Computed values

| formula | space group | case | theory | remark | result |
|---|---|---|---|---|---|
| BaAgBr6 | C2/m, no. 12 | - | DFT-HSE06 | doubtful: it includes the strain energy of another functional's geometry | enthalpy of formation -0.9 eV/atom |
| Cu2InBSe4 | I-4 | holes | HSE06 + SOC | - | peak thermoelectric power factor per relaxation time at 300 K 14 ×10¹⁰ W/(m K² s); peak thermoelectric power factor per relaxation time at 600 K 44 ×10¹⁰ W/(m K² s); peak thermoelectric power factor per relaxation time at 900 K 69 ×10¹⁰ W/(m K² s) |
| K2Mn2C12O12·2H2O | P21/c, no. 14 | - | r²SCAN+rVV10 | - | antiferromagnetic ordering temperature 8.3 K; mean-field ordering temperature 17 K; Curie–Weiss temperature -19 K; magnon bandwidth 1.7 meV; spin-wave velocity vsw (maximum) 0.98 km/s; lowest magnon velocity 0.41 km/s |
| SrV2O(PO4)2 | Pnma, no. 62 | (001) surface, O-terminated, with O and VO2P beneath, from the bulk band edges | r²SCAN+U | - | surface IP 6.0 eV |
| amorphous Ta63Si37 oxide | - | - | r²SCAN+rVV10 | a learned potential made the glass | mass density (ρ) 5.734 g/cc; modulus of elasticity in tension 80.330 GPa; cation coordination number (mean) 4.910; average bond distance 1.843 Å; formation energy E_f -2.998 eV/atom |
| CdSc2O4 | P-42m, no. 111 | - | rSCAN | - | average volume per atom 17 Å3/atom |
| SrMg4S2O3 | Cm, no. 8 | - | DFT-r2SCAN | doubtful | directional harmonic mean hole mass ⟨1/mh*⟩⁻¹ 0.963 m_e |
| CaAu2In3 | Pmc21 | - | DFT-r2SCAN | - | Au 5d electron count per atom (filled states) 9.6; DOS-weighted average of E − EF over occupied Au 5d states -5.04 eV; In 5s electron count per atom (filled states) 1.3; DOS-weighted average of E − EF over occupied In 5s states -5.35 eV; In 5p electron count per atom (filled states) 2.2; DOS-weighted average of E − EF over occupied In 5p states -3.28 eV |
| BiMgPaO6 | P312, no. 149 | - | DFT-r2SCAN | - | calculated band gap 2.2 eV |
| Ba2CdUO6 | Fm-3m, no. 225 | electrons | HSE06 + SOC | The electrons are so heavy that they may hop rather than move in bands, which the calculation assumes | peak thermoelectric power factor per relaxation time at 300 K 0.38 ×10¹⁰ W/(m K² s); peak thermoelectric power factor per relaxation time at 600 K 0.19 ×10¹⁰ W/(m K² s); peak thermoelectric power factor per relaxation time at 900 K 0.14 ×10¹⁰ W/(m K² s) |
| TiSi | Cmmm, no. 65 | - | DFT (LDA) | - | lowest q = 0 optical phonon frequency ν_opt (minus sign if imaginary) 152.1 cm-1 |
| Cu2MgSnSe4 | I-4 | (110) surface, ending in Se over CuMg | DFT-r2SCAN | - | work function φ 5.4 eV |